DFT results

compound; space group; system; functional; remark; result; experiment
ErIrGe₂; Immm, no. 71; -; r²SCAN; 4f levels left out; "energy above hull 0.0 meV/atom; states at Fermi level 0.29 per eV per atom; unenhanced Sommerfeld coefficient 2.68 mJ/(mol K²); density 11.26 g/cm³; formation energy with spin-orbit coupling -0.859 eV/atom"; -
SnSi₅C₆; P3m1, no. 156; -; GGA-PBEsol; -; "lowest optical phonon at the zone centre (negative if imaginary) 93.21 cm⁻¹; mean linear thermal expansion coefficient at 300 K 2.321 10⁻⁶/K; mean Grüneisen parameter at 300 K 0.642; heat capacity at constant pressure at 300 K 177.2 J/(mol K); entropy at 298.15 K 140.6 J/(mol K)"; -
MgPd₂Sb₂; Pmmn, no. 59; -; r²SCAN; -; "energy above hull 119 meV/atom; cohesive energy 3.45 eV/atom; states at Fermi level 0.50 per eV per atom; unenhanced Sommerfeld coefficient 5.90 mJ/(mol K²); density 7.81 g/cm³; formation energy with spin-orbit coupling -0.447 eV/atom"; -
Rh₂In₂Sn; P-3m1, no. 164; -; PBEsol+DMFT; -; electronic heat capacity coefficient γ 5.180 mJ/(mol K²); -
Rh₆Zn₅As; Immm, no. 71; -; r²SCAN; -; "energy above hull 0.0 meV/atom; cohesive energy 4.08 eV/atom; states at Fermi level 0.29 per eV per atom; unenhanced Sommerfeld coefficient 8.3 mJ/(mol K²); density 10.55 g/cm³"; -
Cu₁₈Sc₁₇AlO₃₆; P-3m1, no. 164; element: Al; r²SCAN, harmonic; -; "ratio of the lowest phonon gap's upper edge to its lower (1 if there is no gap) by r2SCAN 1.08; zero-point energy by r2SCAN 62.9 meV per atom; vibrational entropy at 298 K by r2SCAN 1541 J/(mol K); mean frequency of Al's vibrations by r2SCAN 366 cm⁻¹; mean force constant of Al by r2SCAN 236 N/m; root-mean-square displacement of Al along one axis at 0 K by r2SCAN 0.045 Å"; -
Fe₄Se₃S₃; R32, no. 155; -; PBEsol+DMFT; -; electronic heat capacity coefficient γ 40.34 mJ/(mol K²); -
Ho₄NiB₁₄; P4/mnc, no. 128; -; r²SCAN; -; "energy above hull 0.0 meV/atom; states at Fermi level 0.12 per eV per atom; unenhanced Sommerfeld coefficient 5.5 mJ/(mol K²); density 7.49 g/cm³"; -
Mg8NiAu2; C2/m; -; r²SCAN; -; "energy above hull 54 meV/atom; cohesive energy 2.58 eV/atom; states at Fermi level 0.35 per eV per atom; unenhanced Sommerfeld coefficient 9.1 mJ/(mol K²); density 5.18 g/cm³; formation energy with spin-orbit coupling -0.306 eV/atom"; -
Ca2AuSb; P4/mmm; -; r²SCAN+rVV10; -; "energy above hull 117 meV/atom; cohesive energy 3.70 eV/atom; states at Fermi level 0.27 per eV per atom; unenhanced Sommerfeld coefficient 2.60 mJ/(mol K²); density 6.45 g/cm³; formation energy with spin-orbit coupling -0.927 eV/atom"; -
V₂NiSi; P4/mmm, no. 123; -; r²SCAN; -; "energy above hull 51 meV/atom; cohesive energy 5.13 eV/atom; states at Fermi level 0.60 per eV per atom; unenhanced Sommerfeld coefficient 5.64 mJ/(mol K²); density 6.43 g/cm³"; -
NbC (niobium monocarbide); P-6m2, no. 187; -; PBEsol+DMFT; -; electronic heat capacity coefficient γ 4.298 mJ/(mol K²); NbC (Fm-3m): Sommerfeld coefficient 2.84 mJ/(mol K²) (nearly stoichiometric, composition closest to 1:1)